Q: What does r2SCAN+rVV10 give for silver rhenium bromide (Ag$_{3}$ReBr$_{8}$) (C222)?
A: The conventional cell volume (24 atoms) is 670.1 Å³.